Simulation summary

the interface of Sr0.5Pb0.5ZrO3 with BiScO3 on a (001) BiScO3 substrate was studied in a dielectric-dependent hybrid + SOC, where its hole barrier from the first layer into the second equals 0.125 eV, its calculated first layer's gap equals 4.115 eV and its calculated second layer's gap equals 3.488 eV.
BiSr2CsO5 in Immm was studied in r²SCAN, where its energy above hull equals 0.0 meV/atom, its cohesive energy equals 4.42 eV/atom, its density equals 6.24 g/cm³ and its formation energy with spin-orbit coupling equals -2.059 eV/atom.
Within rev-vdW-DF2, CdPd in Pm-3m (cell parameters taken from PdIn) (remark: doubtful) is found to have a mean Fermi velocity of 7.724 10⁵ m/s.
Within r²SCAN+rVV10 with HSE06 band edges, a fcc Pd(100) contact to tetragonal AgLaOS(102) (remark: this method failed a lab check: a barrier's change between two metals on one substrate) is found to have an electron barrier of 1.27 eV and a hole barrier of 1.12 eV.
K2WF6 in C2/m was studied in r²SCAN+U, where its energy above hull equals 0.0 meV/atom and its density equals 4.60 g/cm³.
ZnNaSb in P4/nmm (under biaxial strain of +3% in the (001) plane) was studied in LDA, where its density of states within about 0.2 eV of the Fermi level equals 0.183 states/eV per atom, its energy relative to the unstrained cell equals 9.565 meV/atom and its mean in-plane stress, positive in tension equals 1.883 GPa.
Zn2Ba3P4 in C2/m was studied in N12, where its volume equals 24.7 Å³/atom.
Within HSE06 + SOC, holes in MgCd3O4 in Cmmm is found to have a Seebeck coefficient at 900 K (doping 1e+18 per cm³) of 812 μV/K, a Seebeck coefficient at 900 K (doping 1e+19 per cm³) of 617 μV/K, a Seebeck coefficient at 900 K (doping 1e+20 per cm³) of 419 μV/K and a Seebeck coefficient at 900 K (doping 1e+21 per cm³) of 224 μV/K.
ScAl3C3 in P63/mmc was studied in r²SCAN+rVV10, where its energy of formation equals -0.54 eV/atom.
Ti2ZrN4 in Cmcm was studied in r²SCAN + SOC (remark: The undoped crystal's own electrons and holes change the coefficient by 10 μV/K or more up to 10²¹ per cm³ at 300 K, up to 10²¹ at 600 K and up to 10²¹ at 900 K, and the second set's often at heavier doping and lower temperature too. Those values hang on the overlap, and on giving electrons and holes the same relaxation time. r2SCAN can close a real gap. HSE06 gives these bands no gap), where its undoped conductivity over relaxation time (300 K) equals 33 ×10¹⁸ per Ω m s, its undoped conductivity over relaxation time (600 K) equals 34 ×10¹⁸ per Ω m s and its undoped conductivity over relaxation time (900 K) equals 36 ×10¹⁸ per Ω m s.
Sr3Si4 in Immm was studied in r²SCAN, where its absorption of a small sphere in water (400 to 700 nm) equals 10 μm²/μm³ and its absorption of a small sphere in water (700 to 1350 nm) equals 13 μm²/μm³.
a VSe2 contact to single-layer ZrNCl was studied in r²SCAN+rVV10 with HSE06 band edges (remark: this method failed a lab check: a barrier's change between two contacts, against spectra), where its electron barrier equals 0.624 eV and its hole barrier equals 2.26 eV.
Within r²SCAN, ordered SrHf0.25Ti0.75O3 in Cmmm is found to have a mean electron mass of 0.72 m_e.
Al4HfSc5 in P4/mmm was studied in r²SCAN, where its bulk modulus equals 82 GPa.
GaMnCuS4 in P4_122 was studied in r²SCAN, where its distance to the next valence band of its spin equals 0.00 eV.
monoclinic Ga2Se3(010) with a hexagonal Ti(0001) overlayer was studied in r²SCAN+rVV10 (remark: this method failed a lab check: work of separation), where its work of separation equals 2.64 J/m².